Simulation summary

With r²SCAN+rVV10, we obtain for BaAuScSe3 (P2_1/m) an average Bader volume of Ba of 26.1 Å³, an average Bader volume of Au of 21.9 Å³, an average Bader volume of Sc of 10.8 Å³ and an average Bader volume of Se of 31.0 Å³.
With r2SCAN meta-GGA, we obtain for Ni9GeIr4Te25 (P3) a calculated density of 8.01 g cm⁻³, an energy relative to competing phases of 37 meV/atom, an atomization energy per atom of 3.59 eV per atom and a density of states at the Fermi level of 0.47 per eV per atom.
Calculations on interstitial O in CuAuGa2O4 (P-6m2) with r²SCAN with HSE06 band edges (remark: further charges may be stable) yield an unpaired electron count at charge 0 of 2.
Calculations on PdV2Se6 (C2/m) with r²SCAN+rVV10 yield an unscreened intraband plasma energy of 1.88 eV, a minimum unscreened plasma energy over polarizations of 0.57 eV, a lowest plasmon energy ħω_pl of 7.06 eV, a solar energy absorption of an opaque layer of 56 %, a VLT (10 nm film) of 30 % and an energy width ΔE of the hyperbolic window of 0.00 eV.
With GGA-PBEsol, we obtain for TaIr2 (Cmmm) a V/N of 15.1 Å³/atom.
With r2SCAN meta-GGA, we obtain for Sc5AsS4 (Immm) a stiffness matrix element C11 of 178 GPa, a stiffness matrix element C12 of 33.8 GPa, a stiffness matrix element C13 of 93.7 GPa, a stiffness matrix element C22 of 242 GPa, a stiffness matrix element C23 of 34.3 GPa and a stiffness matrix element C33 of 178 GPa.
With r2SCAN meta-GGA, we obtain for RuWO5 (I4mm) a mean density of states in a window of roughly ±0.2 eV centred on EF of 0.360 states/eV per atom, a spin polarisation in the vicinity of the Fermi level of -40.78 % and a maximum site-projected spin moment of 0.916 μB.
With MACE-MPA-0 (machine-learned potential), we obtain for Zr4AgSnC2 (P-6m2) a C44 of 45.72 GPa, a Poisson's ratio (Voigt–Reuss–Hill average) of 0.309, a polycrystalline P-wave velocity of 5.407 km/s, an aggregate shear-wave velocity VS of 2.843 km/s and a θD from the mean sound velocity of 363.0 K.
With r²SCAN+rVV10, we obtain for FrAuS (Cmcm) a ΔE(VB1–VB2) of 1.27 eV.
Calculations on Y4S3O4 (Amm2) with HSE06 hybrid DFT (remark: doubtful: it includes the strain energy of another functional's geometry) yield a formation energy per atom of -3.06 eV per atom.
With r²SCAN with HSE06 band edges, we obtain for an O-for-N substitution in Zn2TaN3 (Cmc2_1) (site 8b at 0.16 0.17 0.38, in equilibrium with the phases into which the crystal would decompose) a midgap formation energy of 0.09 eV.
With r²SCAN+rVV10, we obtain for Pu3TeBr7 (P3m1) a μ_0M_s of 0.43 T.
Calculations on Mg6CrN5 (P6_3/mcm) with r2SCAN meta-GGA yield a magnitude of CQ(Cr) of 30.7 MHz and a maximum chromium nuclear quadrupole resonance (NQR) frequency of 16.8 MHz.
Calculations on Cu3Au-type Mn3Ge (at 600 K) with r2SCAN meta-GGA (remark: metallic, and in good metals electrons carry most of the heat; the lattice part leaves out scattering by electrons, so may be too high) yield a lattice contribution to the thermal conductivity of 8.1 W m-1 K-1, a phonon thermal conductivity of the isotopically pure crystal of 8.2 W m-1 K-1, a lattice thermal conductivity including grain-boundary scattering (100 nm grains) of 7.3 W m-1 K-1, a lattice thermal diffusivity of 2.7 mm²/s, a volumetric heat capacity at constant volume of 2.95 MJ/(m³ K) and an anharmonic phonon linewidth as a percentage of phonon frequency (weighted by heat capacity) of 1.7.
With r2SCAN meta-GGA, we obtain for ordered W0.5Mo0.5Co (P4/mmm) a V/N of 12.8 Å³/atom.
Calculations on Ti3W on amorphous ZrO2 with r²SCAN with HSE06 band edges (remark: a learned potential made the glass; doubtful) yield a barrier height ΦBp of 4.13 eV.
With AM05, we obtain for fluorite-type AuGa2 a bulk elastic modulus of 88 GPa.
With mBEEF, we obtain for a neutral Hf vacancy in C15 HfCr2 (24-atom cell, Hf-rich) an E_f of 5.31 eV.
Calculations on the (210) surface of rock-salt NaCl (Fm-3m) (ending in NaCl over NaCl, from the bulk band edges) with HSE06 hybrid DFT yield a valence band maximum below the vacuum level of 7.61 eV. Measurements on NaCl (Fm-3m) find a surface ionisation energy of 8.54 eV (photoelectric threshold).
With r²SCAN+rVV10, we obtain for C30H30N2O16Y2 (P-1) a stiffness matrix element C11 of 48.5 GPa, a stiffness matrix element C12 of 21.6 GPa, a stiffness matrix element C13 of 26.6 GPa, a stiffness matrix element C22 of 62.6 GPa, a stiffness matrix element C23 of 13.0 GPa and a stiffness matrix element C33 of 24.0 GPa.
With derived from the study of a defect (r²SCAN, against HSE06's band edges), and from the study of self-trapping (r²SCAN, with the carrier's self-interaction removed), we obtain for HfSiO4 (I41/amd) an energy cost of replacing a hole with a proton of -1.46 eV.
Calculations on CsGeVI6 (C2) with HSE06 hybrid DFT yield a calculated VBM–CBM gap of 0.61 eV.
Calculations on PaPuCl5 (P2_1/m) with r²SCAN+rVV10 shifted to the HSE06 gap yield a b-axis refractive index at 589 nm of 1.70, an index of refraction at 25° to the a-axis for a wavelength of 589 nm of 2.01 and a refractive index (589 nm, 26° from c) of 2.02.
With r2SCAN meta-GGA, we obtain for Rb3NaAu2Sb2 (Pm) a non-SOC r2SCAN band gap of 1.05 eV.